Simulation summary

| compound | space group | functional | result |
|---|---|---|---|
| La3Al3Si2 | #63 | r²SCAN | cell volume V (32 atoms) 801.3 Å³; volume per atom 25.04 Å³ |
| Pt3CuAl2 | #123 | optB86b-vdW | cell volume V 84.95 Å³; number of formula units Z 1; volume per atom 14.16 Å³ |